| crystal | space group | theory | remark | result |
|---|---|---|---|---|
| AuAgNa2Te2 | Ama2 | PET-OMat-S (machine-learned potential) | - | cell volume V (Z = 8) 1324 Å³ |
| BaCsCl3 | Imma | PBE | - | cell volume V 828.0 Å³; number of formula units Z 4 |
| Ni3PdSi4 | Pm | GFN1-xTB (tight binding) | doubtful: it relaxed to a cell whose proportions differ from the given one's by over 8% | cell volume V 115.1 Å³; number of formula units Z 1 |
| Mg4Sr2Ge3Si | P-4m2 | r2SCAN | - | cell volume V 232.1 Å³; number of formula units Z 1 |
| MnRbSb | P4/nmm | PBEsol | - | cell volume V (6 atoms) 178.4 Å³ |
| ZnSnTcN3 | C222 | r2SCAN | - | cell volume V 319.0 Å³; number of formula units Z 4 |
| Mo3Cs7O13 | P-1 | r2SCAN+U | - | cell volume V 1109 Å³; number of formula units Z 2 |
| SnTh3 | Pm-3m | r2SCAN | - | cell volume V (Z = 1) 120.6 Å³ |